Calculated properties

## trigonal Ru4IrCo (P3m1), uniaxially strained by -2.4% along [11-20]
PBEsol+DMFT results
γ: 23.166 mJ/(mol K²)

## cubic V3SnN (Pm-3m)
PBEsol+DMFT results
γ: 13.570 mJ/(mol K²)